DFT results

1. Si-Ca-B-O-N glass (cation ratio Si:Ca:B = 68:26:6, N/(N+O) = 0.45): r²SCAN+rVV10 (remark: a learned potential made the glass) average B Born effective charge Z* 1.76 e, average Ca Born effective charge Z* 2.41 e, average N Born effective charge Z* -2.21 e, average O Born effective charge Z* -1.91 e, average Si Born effective charge Z* 3.10 e
2. amorphous Ge26S58Te16: r²SCAN+rVV10 (remark: a learned potential made the glass) average Ge Born effective charge Z* 2.57 e, average S Born effective charge Z* -1.29 e, average Te Born effective charge Z* 0.48 e
3. AlSrTiOx glass (Al:Sr:Ti = 50:32:18): r²SCAN+rVV10 (remark: a learned potential made the glass) average Al Born effective charge Z* 2.66 e, average O Born effective charge Z* -1.96 e, average Sr Born effective charge Z* 2.49 e, average Ti Born effective charge Z* 3.78 e
4. Si-O-N glass (N/(N+O) = 0.23): r²SCAN+rVV10 (remark: a learned potential made the glass; the cells have voids) average N Born effective charge Z* -1.99 e, average O Born effective charge Z* -1.70 e, average Si Born effective charge Z* 3.17 e
5. hafnium barium oxide glass (Ba/(Hf+Ba) = 0.15): r²SCAN+rVV10 (remark: a learned potential made the glass) average Ba Born effective charge Z* 2.84 e, average Hf Born effective charge Z* 4.86 e, average O Born effective charge Z* -2.46 e
6. ZnGaGeOx glass (Zn:Ga:Ge = 42:29:29): r²SCAN+rVV10 (remark: a learned potential made the glass) average Ga Born effective charge Z* 2.95 e, average Ge Born effective charge Z* 3.39 e, average O Born effective charge Z* -1.92 e, average Zn Born effective charge Z* 2.17 e
7. HfNbOx glass (Hf:Nb = 62:38): r²SCAN+rVV10 (remark: a learned potential made the glass) average Hf Born effective charge Z* 5.16 e, average Nb Born effective charge Z* 5.86 e, average O Born effective charge Z* -2.49 e
8. Ga–Ge–Se glass (26 at.% Ga, 20 at.% Ge and 54 at.% Se): r²SCAN+rVV10 (remark: a learned potential made the glass) average Ga Born effective charge Z* 2.48 e, average Ge Born effective charge Z* 1.96 e, average Se Born effective charge Z* -1.90 e
9. Ge–Te glass (15 at.% Ge and 85 at.% Te): r²SCAN+rVV10 (remark: a learned potential made the glass) average Ge Born effective charge Z* 2.25 e, average Te Born effective charge Z* -0.40 e
10. AlSiBaSrOx glass (Al:Si:Ba:Sr = 71:16:8:5): r²SCAN+rVV10 (remark: a learned potential made the glass) average Al Born effective charge Z* 2.66 e, average Ba Born effective charge Z* 2.64 e, average O Born effective charge Z* -1.80 e, average Si Born effective charge Z* 3.08 e, average Sr Born effective charge Z* 2.47 e
11. YAlHfOx glass (Y:Al:Hf = 47:31:22): r²SCAN+rVV10 (remark: a learned potential made the glass) average Al Born effective charge Z* 2.78 e, average Hf Born effective charge Z* 4.64 e, average O Born effective charge Z* -2.26 e, average Y Born effective charge Z* 3.72 e
12. InZnGeSnOx glass (In:Zn:Ge:Sn = 35:25:21:19): r²SCAN+rVV10 (remark: a learned potential made the glass) average Ge Born effective charge Z* 3.44 e, average In Born effective charge Z* 3.29 e, average O Born effective charge Z* -2.02 e, average Sn Born effective charge Z* 4.00 e, average Zn Born effective charge Z* 2.18 e